Computed values

Experimentally, unstrained AlSb (F-43m) has a smallest direct gap of 2.3 eV (300 K). AlSb [No. 216] (+1.8% shear, axes [001] and [110]) was studied in HSEsol, where its calculated minimum direct band gap equals 2.210 eV.
Within DFT (r2SCAN), PtPdEu [No. 63] is found to have a D_calc of 12.89 g cm⁻³, a cohesive energy per atom of 4.87 eV/atom and a DOS at the Fermi level of 0.73 per eV per atom.
Within DFT-PBEsol, tetragonal ZrH₂ is found to have an elastic stiffness constant C13 of 113.8 GPa, an elastic stiffness constant C33 of 158.8 GPa, an elastic stiffness constant C44 of 36.26 GPa, a Poisson's ratio (Hill) of 0.386, a polycrystalline longitudinal sound velocity of 5.702 km s⁻¹ and an aggregate shear-wave velocity VS of 2.457 km s⁻¹.
Within r2SCAN+rVV10, ZrLaN₂ [No. 194] is found to have an atomic volume of 14.4 Å^3/atom.
Fe₄AsP [No. 6] was studied in DFT (r2SCAN), where its E_f equals -0.14 eV/atom.
In₂AgNi [No. 225] was studied in DFT-PBEsol, where its min. optical phonon freq. at Γ (imag. as negative) equals 80.91 cm⁻¹.
VRhO₄ [No. 30] was studied in DFT (r2SCAN), where its D_calc equals 6.01 g cm⁻³ and its cohesive energy per atom equals 5.42 eV/atom.
Within PET-OMAD-S (machine-learned potential), epsilon-TiH₂ is found to have a min. optical phonon freq. at Γ (imag. as negative) of 1154 cm⁻¹.